Computed values

At the PBEsol+DMFT level, ε-dititanium nitride (Ti2N) shows an electronic specific heat coefficient of 4.140 mJ/(mol K²).
Experiment gives TiAl (δ) a standard entropy of 52.3 J/(mol K) (298 K). Experiment gives TiAl (L1_0, P4/mmm) a linear thermal expansion coefficient of 11 10⁻⁶/K. At the DFT-PBEsol level, γ-titanium aluminide (TiAl) (space group P4/mmm) shows a lowest Γ-point phonon frequency excluding acoustic modes (imaginary reported as negative) of 271.5 1/cm, an isotropically averaged linear thermal expansion coefficient (TEC) at room temperature of 9.203 ×10⁻⁶ K⁻¹, a mean Gruneisen parameter ⟨γ⟩ (300 K) of 1.389, a constant-pressure heat capacity (Cp) at room temperature of 46.12 J/(mol K) and a standard entropy at 298.15 K of 48.26 J/(mol K).